Computed values

We ran DFT (PBEsol) on CuIn$_{2}$Ni$_{3}$ (space group P$\bar{6}$m2) and found that its cell volume V (Z = 1) is 92.23 Å³. When AgCsSe (space group P4/nmm) is calculated with r2SCAN meta-GGA, the cell volume V (6 atoms) is 185.2 Å³ and the volume per atom is 30.86 Å³. We ran r2SCAN meta-GGA on TlSnS2 (space group Fd-3m) and found that its cell volume V is 1590 Å³, its number of atoms in the cell is 64 and its volume per atom is 24.85 Å³. We ran DFT (PBEsol) on AuO$_{4}$SbZn$_{2}$ (space group P2/m) and found that its cell volume V is 110.1 Å³, its number of atoms in the cell is 8 and its volume per atom is 13.76 Å³. When AlNTi$_{2}$ (space group P6$_{3}$/mmc) is calculated with PBE+D3, the cell volume V (8 atoms) is 102.0 Å³ and the volume per atom is 12.75 Å³. When tetragonal K2SnCl6 (space group P4/mnc) is calculated with DFT (PBEsol), the cell volume V is 494.5 Å³, the number of atoms in the cell is 18 and the volume per atom is 27.47 Å³. When MnVO4 (space group I41md) is calculated with PBE+U, the cell volume V (24 atoms) is 251.8 Å³ and the volume per atom is 10.49 Å³. We ran DFT (PBE) on Pd2CoCuIn8 (space group P422) and found that its cell volume V is 244.1 Å³, its number of formula units Z is 1 and its volume per atom is 20.34 Å³. When AsSeSn (space group Pnna) is calculated with HSE06+D3, the cell volume V (Z = 8) is 649.7 Å³. When PtSiTa (space group Cmcm) is calculated with r2SCAN meta-GGA, the cell volume V (Z = 4) is 183.0 Å³. When CaNSbSr$_{2}$ (space group Imma) is calculated with BLYP+D3, the cell volume V is 527.8 Å³ and the number of formula units Z is 4. When CoTa (space group Pm$\bar{3}$m) is calculated with r2SCAN meta-GGA (remark: not the ground state), the cell volume V is 28.96 Å³ and the number of formula units Z is 1.